{"compound": "MgAlO(PO4)", "space_group": "P2_1/c", "method": "HSE06", "calculated smallest valence-to-conduction band separation at the same k-point [eV]": 7.02, "calculated Eg (with SOC) [eV]": 6.97}
{"compound": "BaPtCu", "space_group": "P-6m2", "method": "r²SCAN", "colour parameter L*": 71, "CIELAB a*": -2, "b* value": -2, "chroma in the CIE L*a*b* colour space": 3}
{"compound": "SrZn2GeSi", "space_group": "Fmm2", "method": "PBEsol", "V/N [Å^3/atom]": 19}
{"compound": "Ba2Ag3In4Sn", "space_group": "P-4m2", "method": "r²SCAN", "width of the hyperbolic region [eV]": 0.00, "average interband ε₂ between 800 and 2500 nm": 34}
{"compound": "NbPt2", "space_group": "Immm", "system": "Pb dopant on a Pt site, 1 in 18", "method": "PBEsol", "substitution energy [eV]": 2.2}
{"compound": "Sr4Hf3O10", "space_group": "Cmce", "method": "r²SCAN", "bulk modulus (K) [GPa]": 146}
{"compound": "BaBe2N2", "space_group": "I4/mcm", "method": "r²SCAN", "u_rms,∥c(Ba, 298 K) [Å]": 0.084, "298 K rms displacement ⟨u_⊥c²⟩^(1/2) of barium atoms [Å]": 0.081, "u_rms,∥c(Be, 298 K) [Å]": 0.089, "298 K rms displacement ⟨u_⊥c²⟩^(1/2) of beryllium atoms [Å]": 0.069, "u_rms,∥c(N, 298 K) [Å]": 0.121, "298 K rms displacement ⟨u_⊥c²⟩^(1/2) of nitrogen atoms [Å]": 0.065}
{"compound": "Pb2MgHgTe4", "space_group": "Cmmm", "method": "PET-MAD-S 1.6 (machine-learned potential)", "ΔHf [eV/atom]": -0.5}
{"compound": "vacancy-ordered double perovskite Rb2PtCl6", "space_group": "Fm-3m", "method": "HSE06", "calculated Eg [eV]": 3.3}
{"compound": "C5H5NS3", "space_group": "P-1", "method": "HSE06+D3(BJ)", "CBM effective mass [m_e]": 1.04}
{"compound": "Pt2HfSi", "space_group": "Cmcm", "method": "r²SCAN", "Pt 5d PDOS per atom integrated over occupied states": 8.9, "band center ε_5d − EF of occupied Pt states [eV]": -4.59, "Hf 5d PDOS per atom integrated over occupied states": 3.0, "band center ε_5d − EF of occupied Hf states [eV]": -3.50, "Si 3p PDOS per atom integrated over occupied states": 3.0, "band center ε_3p − EF of occupied Si states [eV]": -5.16}
{"compound": "TmPdSb", "space_group": "F-43m", "method": "HSE06", "remark": "doubtful: the run may have ended in a false, metastable or unconverged electronic or spin state", "density of states within about 0.4 eV of the Fermi energy [states/eV per atom]": 1.535, "spin polarization around the Fermi energy [%]": -89.51, "maximum local spin moment [μ_B]": 1.777}